DFT results

crystal, symmetry, theory, result
TaAgAl2, P4/mmm, r2SCAN meta-GGA, ⟨ε2^inter⟩ (800–2500 nm) 18
Ba2SrAg6, P6/mmm, r2SCAN meta-GGA, bulk modulus K 38 GPa